{"compound": "RhCsSe2", "space_group": "R3m", "method": "PET-OMAD-S (machine-learned potential)", "shear modulus (Hill average) [GPa]": 26.80, "Young's modulus (Hill average) [GPa]": 69.72, "elastic constant C11 [GPa]": 102.3, "elastic constant C12 [GPa]": 44.19, "elastic constant C13 [GPa]": 36.21, "elastic constant C33 [GPa]": 89.52}
{"compound": "W4TaS8Se2", "space_group": "Cm", "system": "2D sheet, 2 layers", "method": "rVV10", "cleavage energy [J/m2]": 0.49}